First-principles data

When interstitial N in β-SrCN2 [R-3m] is calculated with r²SCAN with HSE06 band edges, the zero-phonon line for electron capture in charge state 0 is 2.39 eV, the relaxation energy E_rel (electron capture, initial charge 0) is 1.46 eV, the mean energy of the phonons coupled to electron capture by a center of charge 0 is 86 meV, the classical barrier for nonradiative electron capture in the 0 charge state is 0.15 eV, the peak emission energy Eem for electron capture at charge 0 (if radiative) is 0.93 eV and the free-to-bound emission linewidth at 300 K (electron capture in charge state 0) is 0.86 eV.
When the point defect V_O in rhombohedral Sr3MgPtO6 [R-3c, No. 167] is calculated with r²SCAN with HSE06 band edges (remark: further charges may be stable), the zero-phonon line for electron capture in charge state +1 is 3.06 eV, the relaxation energy E_rel (electron capture, initial charge +1) is 0.94 eV, the mean energy of the phonons coupled to electron capture by a center of charge +1 is 50 meV, the lower bound on the Huang–Rhys factor S for electron capture in charge state +1 is 19.0, the classical barrier for nonradiative electron capture in the +1 charge state is 1.20 eV and the peak emission energy Eem for electron capture at charge +1 (if radiative) is 2.12 eV.